Experiment gives Si (Fd-3m) a thermal conductivity of 150 W/(m K) (bulk).
Q: What does DFT (PBEsol) give for hexagonal diamond Si in P63/mmc?
A: The lowest Γ-point phonon frequency excluding acoustic modes (imaginary reported as negative) is 94.28 1/cm, the Tr(κ$_L$)/3 at 300 K is 100.2 W m⁻¹ K⁻¹, the lattice thermal conductivity perpendicular to the c axis at 300 K is 106.4 W m⁻¹ K⁻¹, the lattice contribution to the c-axis thermal conductivity at 300 K is 87.80 W m⁻¹ K⁻¹ and the orientation-averaged phonon thermal conductivity at 300 K for isotopically pure material is 105.1 W m⁻¹ K⁻¹.

Task: estimate the DFT (r2SCAN) result for Ca$_6$Co$_9$Ni$_4$Pb in I4/mcm, #140 (remark: the magnetic order is undecided).
Answer: total magnetic moment per atom 0.86 Bohr magnetons per atom